Zr-Cd compound ZrCd₂ [Fddd, no. 70] by SCAN → average DOS within approximately ±0.2 eV of the Fermi level 0.737 states/eV per atom
La-Ni-Zn compound LaNi₄Zn [Cmmm, no. 65] by hybrid DFT (HSE06) → average DOS within approximately ±0.2 eV of the Fermi level 0.392 states/eV per atom, isotropic shear modulus μ (Hill approximation) 53.76 GPa, aggregate Young's modulus Y (VRH) 141.2 GPa, ν_VRH 0.313, longitudinal acoustic velocity (polycrystalline average) 4.872 km/s, polycrystalline shear wave velocity 2.541 km/s
Mn3Si [Fm-3m], -2.4% uniaxial strain along [001] by WC → average DOS within approximately ±0.2 eV of the Fermi level 1.063 states/eV per atom, Fermi velocity averaged over the Fermi surface 1.749 10⁵ m/s, spin polarization ratio near the Fermi energy 63.70 %, highest spin magnetic moment among all atomic sites 2.058 μ_B [experiment: unstrained Mn3Si (D0_3, Fm-3m): ordered moment 1.72 μB (for Mn, 4.2 K, C site)]
chromium iron silicide CrFeSi₂ [Fm3̄m, no. 225] by DFT-PBEsol → average DOS within approximately ±0.2 eV of the Fermi level 1.155 states/eV per atom, Fermi velocity averaged over the Fermi surface 2.391 10⁵ m/s, spin polarization ratio near the Fermi energy -53.48 %, elastic stiffness constant C11 270.0 GPa, elastic stiffness constant C12 183.9 GPa, elastic stiffness constant C44 60.31 GPa
Au-Bi compound AuBi [P4/mmm, no. 123] by DFT-PBEsol → average DOS within approximately ±0.2 eV of the Fermi level 0.417 states/eV per atom, Fermi velocity averaged over the Fermi surface 11.16 10⁵ m/s
cesium hexabromotungstate(V) [R3̄m, no. 166] by hybrid DFT (HSE06) (remark: doubtful: the average over energy may be far from the value at the Fermi level itself, and can even change the other way) → average DOS within approximately ±0.2 eV of the Fermi level 0.644 states/eV per atom
Ti-Ta-Mo compound TiTa₂Mo [P4/mmm, no. 123] by LAK → average DOS within approximately ±0.2 eV of the Fermi level 1.263 states/eV per atom, Fermi velocity averaged over the Fermi surface 3.825 10⁵ m/s, energy per atom referenced to the Immm structure 8.78 meV/atom
molybdenum diarsenide [C2/m, no. 12], -0.8% biaxial strain parallel to (001) by hybrid DFT (HSE06) → average DOS within approximately ±0.2 eV of the Fermi level 0.151 states/eV per atom, strain energy per atom 2.325 meV/atom, average in-plane normal stress (+ tensile, − compressive) -2.888 GPa
WMo2 [P-1], +3% biaxial strain in the (010) plane, other dimensions held by optB88-vdW → average DOS within approximately ±0.2 eV of the Fermi level 0.626 states/eV per atom
In5N2P2As [R3m], +2.4% biaxial strain in the (0001) plane by DFT (r2SCAN) → average DOS within approximately ±0.2 eV of the Fermi level 0.069 states/eV per atom, strain energy per atom 11.02 meV/atom, average in-plane normal stress (+ tensile, − compressive) 3.241 GPa
lutetium copper silicide LuCuSi [P6₃mc, no. 186] by HSEsol → average DOS within approximately ±0.2 eV of the Fermi level 0.103 states/eV per atom
Ca2PdAu3Ga2 [P3m1] by DFT (r2SCAN) → average DOS within approximately ±0.2 eV of the Fermi level 0.449 states/eV per atom
thulium cobalt germanide TmCo₂Ge₂ [I4/mmm, no. 139], (100) facet, 3.9 Å thick layer by SOGGA (remark: doubtful) → average DOS within approximately ±0.2 eV of the Fermi level 2.621 states/eV per atom
Ir8Ni [I4/mmm], +2% biaxial strain in the (110) plane by DFT-PBEsol → average DOS within approximately ±0.2 eV of the Fermi level 1.137 states/eV per atom, strain energy per atom 19.49 meV/atom, average in-plane normal stress (+ tensile, − compressive) 10.95 GPa
B2 CoFe [Pm-3m], -2.4% biaxial strain in the (110) plane by HISS → average DOS within approximately ±0.2 eV of the Fermi level 0.119 states/eV per atom, spin polarization ratio near the Fermi energy 79.02 %, highest spin magnetic moment among all atomic sites 3.399 μ_B, strain energy per atom 18.75 meV/atom, average in-plane normal stress (+ tensile, − compressive) -10.96 GPa [experiment: unstrained CoFe (Pm-3m): ordered moment 2.8 μB (for Fe, ordered alloy, approximate, neutron diffraction and magnetization)]
U-Co-Pt-Ga compound U₂CoPtGa [Pmc2₁, no. 26] by DFT (r2SCAN) → average DOS within approximately ±0.2 eV of the Fermi level 1.148 states/eV per atom, spin polarization ratio near the Fermi energy 28.99 %, highest spin magnetic moment among all atomic sites 1.709 μ_B